First-principles data

BiCoO(AsO4) (P-1) by r2SCAN+U => sizes of spin moments (with spin-orbit coupling, Co) 2.60 μB
chromium iridium boride (Cr2Ir3B5) (Imm2, #44) by r²SCAN => sizes of spin moments (with spin-orbit coupling, Cr) 1.31 μB
thallium silver manganese bromide (Tl3AgMn2Br9) (P-3m1, #164) by r2SCAN+U+rVV10 => sizes of spin moments (with spin-orbit coupling, Ag) 0.15 μB, sizes of spin moments (with spin-orbit coupling, Mn) 4.36 μB, net spin moment (with spin-orbit coupling) 9.01 μB per formula unit
Ni-Pt-Ga compound Ni2Pt6Ga (C2/m, #12) by r²SCAN => sizes of spin moments (with spin-orbit coupling, Ni) 0.97 μB, sizes of spin moments (with spin-orbit coupling, Pt) 0.14 μB, net spin moment (with spin-orbit coupling) 2.60 μB per formula unit
Ti-Cr-Pt compound Ti2CrPt (P4/mmm, #123) by r²SCAN => sizes of spin moments (with spin-orbit coupling, Ti) 0.35 μB, sizes of spin moments (with spin-orbit coupling, Cr) 1.23 μB, net spin moment (with spin-orbit coupling) 0.41 μB per formula unit
LiInPaCl6 (P-31c) by r2SCAN+rVV10 => sizes of spin moments (with spin-orbit coupling, Pa) 0.86 μB, net spin moment (with spin-orbit coupling) 0.93 μB per formula unit
PuZn2 (Fd-3m) by r²SCAN => sizes of spin moments (with spin-orbit coupling, Pu) 4.95 μB
lithium scandium osmium oxide (Li4ScOsO6) (C2, #5) by r²SCAN => sizes of spin moments (with spin-orbit coupling, Os) 1.33 μB
rubidium yttrium protactinium telluride (Rb2Y2PaTe6) (C2/m, #12) by r2SCAN+rVV10 => sizes of spin moments (with spin-orbit coupling, Pa) 0.96 μB, net spin moment (with spin-orbit coupling) 0.94 μB per formula unit
Rb2MnGeI6 (P1, #1) by r2SCAN+U+rVV10 => sizes of spin moments (with spin-orbit coupling, Mn) 4.47 μB
SrMnTeO6 (P312, #149) by r2SCAN+U => sizes of spin moments (with spin-orbit coupling, Mn) 2.62 μB
ordered TiI1.5Cl0.5 (Pmn21, #31) by r2SCAN+U+rVV10 => sizes of spin moments (with spin-orbit coupling, Ti) 1.57 μB